Formula, Symmetry, System, lab value, Method, Remark, Result
amorphous Ga91In9 oxide, -, -, -, r2SCAN+rVV10, a learned potential made the glass, density 5.471 g/cm³; Young's modulus 124.507 GPa; mean coordination of the cations 4.742; mean bond length 1.925 Å; formation energy -1.982 eV/atom
La2NiTiS5, Cmc21, -, -, HSE06, -, sizes of the largest moments within atomic spheres (Ni) 0.92 μB; sizes of the largest moments within atomic spheres (Ti) 0.76 μB
SrTiO3, "P4mm, no. 99", "Cl-on-O substitution (Cl_{O}), 1b lattice site, (x, y, z) = (0.5, 0.5, 0.02), growth limit where this defect forms most easily", -, r2SCAN with HSE06 band edges, "further charges may be stable; By its imaginary polar vibration the perfect crystal would distort at 0 K, and these numbers are for the undistorted form", formation energy with Fermi level at valence band top (charge 0) 2.57 eV
"largely disordered Tl3Cr on top of a-HfO2, interfacial oxygen 2 nm⁻²", -, -, -, r2SCAN with HSE06 band edges, a learned potential made the glass; doubtful, hole barrier 3.482 eV
trirutile MgSb2O6, -, hole transport, -, r2SCAN with spin–orbit coupling, -, Seebeck coefficient at 600 K (doping 1e+18 per cm³) 643 μV/K; Seebeck coefficient at 600 K (doping 1e+19 per cm³) 445 μV/K; Seebeck coefficient at 600 K (doping 1e+20 per cm³) 252 μV/K; Seebeck coefficient at 600 K (doping 1e+21 per cm³) 92 μV/K
La4Ru2In5, "P2/m, no. 10", Mössbauer signal from 99Ru nuclei, -, r2SCAN, -, isomer shift against Ru metal (Ru) -0.04 mm/s; quadrupole coupling (Ru) 0.79 mm/s; field gradient Vzz (Ru) 10.2 ×10²¹ V/m²; field gradient's asymmetry (Ru) 0.91
VMoSe4, "Cm, no. 8", -, -, optB88-vdW, doubtful: it includes the strain energy of another functional's geometry, energy of formation -0.65 eV/atom
Ca10V3O12(PO4)3F2, P-6, -, -, r2SCAN, -, electronic permittivity 3.06; ionic permittivity 7.12; refractive index 1.75; birefringence 0.008; reflectance below the gap 0.074; electronic polarisability 53.1 Å³ per formula unit
La2CN2O2, P-3m1, -, -, SevenNet-0 (machine-learned potential), -, volume 16.8 Å³/atom
Li2Ni19Si6O32, "R3m, no. 160", -, -, r2SCAN, -, bulk modulus 202 GPa
C18H8CuF4N2O4, P-1, -, -, r2SCAN+rVV10, -, net moment 0.03 μB/atom
CsLiCdP2O7, "Pmc21, no. 26", "(210) face, a half layer of O termination above a half layer of Cs2Li4O4, a half layer of O and O", -, r2SCAN, -, filled surface states above valence top 1.33 eV; empty surface states below conduction bottom 0.38 eV; tensile surface stress averaged over directions -0.3 N/m
Na2YAcS4, "P2/m, no. 10", -, -, r2SCAN+rVV10 shifted to the HSE06 gap, -, refractive index at long wavelengths 2.19; electronic permittivity 4.79; refractive index at 589 nm 2.29; birefringence at long wavelengths 0.106; birefringence at 589 nm 0.128; Abbe number 16
Ruddlesden-Popper Ba3Zr2S7, "I4/mmm, no. 139", "(100) face, Ba3Zr2S7 termination above Ba3Zr2S7, from the bulk band edges", -, HSE06, -, surface electron affinity 4.03 eV
In3VO6, R-3, (21-31) surface, -, r2SCAN, -, surface energy 1.14 J/m2
ordered Hg0.5Cd0.5Te, "P-4m2, no. 115", hole transport, -, r2SCAN with spin–orbit coupling, "The undoped crystal's own electrons and holes change the coefficient by 10 μV/K or more up to 10¹⁸ per cm³ at 300 K, up to 10¹⁹ at 600 K and up to 10¹⁹ at 900 K, and the second set's often at heavier doping and lower temperature too. Those values, of which some even have their sign reversed, hang on the gap, and on giving electrons and holes the same relaxation time. r2SCAN usually makes a gap too narrow. HSE06 gives these bands a gap of 0.45 eV", Seebeck coefficient at 600 K (doping 1e+18 per cm³) -58 μV/K; Seebeck coefficient at 600 K (doping 1e+19 per cm³) 220 μV/K; Seebeck coefficient at 600 K (doping 1e+20 per cm³) 164 μV/K; Seebeck coefficient at 600 K (doping 1e+21 per cm³) 58 μV/K
MgSnN2, "I-42d, no. 122", -, -, LDA, doubtful: it includes the strain energy of another functional's geometry, energy of formation -0.62 eV/atom
TlSrPuBr6, "P-31c, no. 163", -, -, r2SCAN+U, -, mean Bader basin volume (Tl) 35.0 Å³; mean Bader basin volume (Sr) 19.9 Å³; mean Bader basin volume (Pu) 21.6 Å³; mean Bader basin volume (Br) 44.7 Å³
TlV4O8, Cm, -, -, HSE06, -, theoretical band gap 1.43 eV
C18H20N2S2, "P-1, no. 2", -, -, r2SCAN+rVV10, -, energy above hull 183 meV/atom; cohesive energy 4.80 eV/atom; density 1.41 g/cm³
Fd-3m NdPt2(110) on Fd-3m PrPt2(110), -, -, -, r2SCAN+rVV10, -, work of separation 3.82 J/m²; shortest distance across 2.74 Å; contact potential 0.705 eV
La2MgCu3Zn4, "P-4m2, no. 115", -, -, r2SCAN, -, elastic constant (C11) 83.3 GPa; elastic constant (C12) 59.5 GPa; elastic constant (C13) 67.2 GPa; elastic constant (C33) 92.6 GPa; elastic constant (C44) 35.1 GPa; elastic constant (C66) 4.7 GPa
Na2Li10Sn3Sb, "P4/mmm, no. 123", -, -, r2SCAN, -, least plasma energy over polarisations 4.09 eV; ratio of the second-greatest to the greatest of the three principal plasma energies 0.97; share of sunlight that a flat surface absorbs 46 %; transmittance of daylight through a film 10 nm thick 88 %; plasmonic quality −ε1/ε2 at 633 nm 0.00; reflectance at 633 nm 3 %
chalcopyrite AgAlSe2, I-42d, -1.6% uniaxial strain along [110], "unstrained AgAlSe2 (chalcopyrite, I-42d): refractive index = 2.47", r2SCAN, -, onset of strong absorption (10 per μm) 3.290 eV; reflectance at 589 nm 21.83 %; refractive index at 589 nm 2.749; extinction coefficient at 589 nm 0.109; refractive index at 193 nm 2.502; extinction coefficient at 193 nm 1.587
ZnVO3F, P21/m, holes, -, r2SCAN with spin–orbit coupling, -, Seebeck coefficient at 900 K (doping 1e+18 per cm³) 889 μV/K; Seebeck coefficient at 900 K (doping 1e+19 per cm³) 691 μV/K; Seebeck coefficient at 900 K (doping 1e+20 per cm³) 493 μV/K; Seebeck coefficient at 900 K (doping 1e+21 per cm³) 294 μV/K
Al2Ga2N2PAs, Amm2, Amm2 order with 50% unlike pairs, -, WC, doubtful: it includes the strain energy of another functional's geometry, energy relative to the Cm order 2.138 meV/atom
ordered Sr0.25Ca0.75Te, "Cmmm, no. 65", "I-on-Te substitution (I_{Te}), Wyckoff 4i, x = 0, y = 0.25, z = 0, growth conditions giving the defect its lowest formation energy", -, r2SCAN+rVV10 with HSE06 band edges, -, formation energy with Fermi level in mid gap -0.98 eV
PbPr2Se4, "I-42d, no. 122", -, -, r2SCAN+rVV10, -, shear modulus 32 GPa; Young's modulus 83 GPa
ordered zinc-blende Si0.5Ge0.5, -, "diffusion of interstitial Sb, -1 charge state", -, r2SCAN, -, migration barrier (within the (1 -1 -1) plane) 0.89 eV
CaMo2O4, "Fd-3m, no. 227", -, -, r2SCAN+U+rVV10, -, density 5.19 g/cm³; energy above competing phases 56 meV/atom
Ca2Pd6Ge, "R-3m, no. 166", -, -, r2SCAN, -, energy of formation -0.70 eV/atom
FeRh4PdGa2, "P4/mmm, no. 123", -, -, r2SCAN, -, magnetisation 0.63 T; spin polarisation at Fermi level -53 %